DFT results

r²SCAN gives Ti₃Nb₂B₆ [No. 65] an electronic DOS at the Fermi energy of 0.30 per eV per atom.

HSE06 gives the Pt_Pd defect (site 3 of 3) in HfPd₃Te₇Se [No. 156] (sublattice concentration 1/9) (remark: doubtful: it includes the strain energy of another functional's geometry) a substitution energy of -0.35 eV.

HSE06 predicts that NaBi2US6 [R3] has a calculated direct band gap of 2.31 eV.

r2SCAN+rVV10 predicts that tetragonal BaSrTi₂O₆(110) [perovskite (100)] covered by anti-PbCl2-type Cs₂S(001) has an interfacial work of separation of 0.57 J m⁻², a minimum distance across the interface d_min of 2.35 Å and an interfacial dipole energy of -1.71 eV.

r²SCAN predicts that orthorhombic iron disilicide has a calculated energy band gap of 0.95 eV. In experiments on it, the band gap is 0.85 eV (orthorhombic β, 298 K, direct).

r2SCAN+rVV10 with HSE06 band edges gives tetragonal CuInSe₂(103) covered by tetragonal ScVO₄(101) a VBO (film − the substrate) of -2.97 eV and a CBO (film − the substrate) of 0.425 eV.

PBEsol+DMFT gives Ni₃Te₄ [No. 166] a largest paramagnetic-state d-shell local moment at long times of 0.064 μB, a largest instantaneous d-shell moment m_inst of 1.006 μB and an effective mass enhancement of 1.193.

r²SCAN gives CaY₄Si₃O₁₃ [No. 173] an Y 4d PDOS per atom integrated over occupied states of 1.1, a centroid of the occupied Y 4d PDOS (E_VBM = 0) of -2.88 eV, a Si 3p PDOS per atom integrated over occupied states of 0.9, a centroid of the occupied Si 3p PDOS (E_VBM = 0) of -4.25 eV, an O 2p PDOS per atom integrated over occupied states of 5.1 and a centroid of the occupied O 2p PDOS (E_VBM = 0) of -2.52 eV.

r²SCAN predicts that La₂Cu₂Ag [No. 65] has an elastic shear modulus of 17.1 GPa, a Young's modulus of 46.7 GPa, a lateral contraction ratio ν of 0.37, a mass per unit volume of 7.32 g/cc, a bulk modulus under hydrostatic loading of 57.3 GPa and an elastic anisotropy (universal index) of 0.34.

r2SCAN+rVV10 and r2SCAN gives cuprous tetrachloroaluminate [No. 33] an elastic tensor component C44 of 8.8 GPa, an elastic tensor component C55 of 7.3 GPa and an elastic tensor component C66 of 10.0 GPa.

r²SCAN gives CaAg₂NpS₄ [No. 119] a magnetization M of 0.38 μ_B/atom.

r2SCAN+rVV10 predicts that P-4m2 AlGaAs2(001) [zincblende (100)] on Fm-3m SrO(100) has an interfacial work of separation of 0.880 J m⁻², a minimum distance across the interface d_min of 1.92 Å and an interfacial dipole energy of 3.02 eV.